Q: What does r2SCAN+rVV10 give for Hg1 I6 Pb1 Tl2 (space group P1)?
A: The mean Tl Bader volume is 35.6 Å3, the mean Pb Bader volume is 27.3 Å3, the mean Hg Bader volume is 25.8 Å3 and the mean I Bader volume is 49.4 Å3.

Task: estimate the r2SCAN+U result for Cl1 Co1 O6 Se2 Sm1 (space group P1̄) (remark: 4f levels left out).
Answer: energy above hull (E_hull) 0.0 meV/atom, ρ_calc 4.87 g/cm3 and non-4f contribution to the total magnetic moment 0.00 μB per formula unit

Q: What does r2SCAN+rVV10 give for silver bromide (110) on YAG(110)?
A: The shortest nearest-neighbour distance across the interface is 2.16 Å.

Task: estimate the r2SCAN result for Ga1 Hf1 Ni1 (space group P6̄2m).
Answer: formation energy from the elements -0.7 eV per atom

Task: estimate the HSE06 result for F1 N1 Pb1 Sn1 Sr6 (space group F4̄3m).
Answer: calculated band gap 0.3 eV

Q: What does r2SCAN give for triclinic magnesium pyroborate (temperature: 300)?
A: The c-axis lattice thermal conductivity at 300 K from the Boltzmann transport equation with r2SCAN is 9.73 W m⁻¹ K⁻¹.

Task: estimate the r2SCAN+U result for La1 Ni1 O6 Te1 (space group C2).
Answer: electron DOS mass mde 2.9 m₀, NC (300 K) 1.2e+20 cm^-3, energy of the next same-spin conduction band above the lowest conduction band 3.13 eV, spin splitting between the conduction band edges 1.62 eV, effective mass of a hole (m*h) 5.2 m₀ and hole density-of-states effective mass 4.1 m₀

Q: What does r2SCAN give for Rh3 Sn2 (space group P3̄m1)?
A: The imaginary part of the dielectric constant due to interband transitions at 0.5 eV is 43, the imaginary part of the dielectric constant due to interband transitions at 0.75 eV is 25, the imaginary part of the dielectric constant due to interband transitions at 1 eV is 24, the imaginary part of the dielectric constant due to interband transitions at 1.25 eV is 25, the imaginary part of the dielectric constant due to interband transitions at 1.5 eV is 24 and the imaginary part of the dielectric constant due to interband transitions at 2 eV is 18.

Q: What does r2SCAN+rVV10 give for Bi5O7F (space group P-1)?
A: The single-layer electron affinity is 1.52 eV, the layer thickness between outermost atomic planes is 7.08 Å, the bulk interlayer spacing is 8.47 Å and the shortest interatomic distance between layers is 2.97 Å.

Q: What does r2SCAN give for Cs2 Ga1 O1 Rb1 S2(010) surface (space group P2₁/c)?
A: The E_surf is 0.2 J m-2.

Q: What does r2SCAN with spin–orbit coupling give for Ag1 As15 (space group P1̄)?
A: The SOC-corrected r2SCAN band gap is 0.68 eV.

Q: What does r2SCAN give for ZrIrPdGa (space group F-43m)?
A: The mean Zr Bader volume is 12.2 Å3, the mean Ir Bader volume is 22.0 Å3, the mean Pd Bader volume is 17.5 Å3 and the mean Ga Bader volume is 13.1 Å3.

Task: estimate the r2SCAN+U+rVV10 result for Cr1 F6 In1 (space group C2/m).
Answer: average volume per atom 13 A^3/atom

Q: What does r2SCAN+rVV10 give for BaAgBiS3 (space group P21/m) (at 300 K)?
A: The κ_lat (a axis) is 0.79 W m⁻¹ K⁻¹, the LTC along the b-axis is 1.4 W m⁻¹ K⁻¹ and the lattice thermal conductivity along the c axis is 0.89 W m⁻¹ K⁻¹.

Q: What does r2SCAN give for Am1 O16 Zr7 (space group P1)?
A: The saturation magnetization is 0.20 T.

Q: What does r2SCAN+rVV10 give for Ag1 Sc1 Se4 Sn1 (space group Imma) (remark: without LO-TO splitting)?
A: The maximum zone-center phonon frequency (no LO-TO splitting) is 274 1/cm.